Calculations on VNb2GeSi5 (space group I4mm) with PET-OMat-S (machine-learned potential) yield a unit cell volume (Z = 2) of 261.8 Å³.
With vdW-DF-cx, we obtain for PtAlSi (space group F-43m) a unit cell volume of 197.6 Å³, a number of atoms in the cell of 12 and a volume per atom of 16.46 Å³.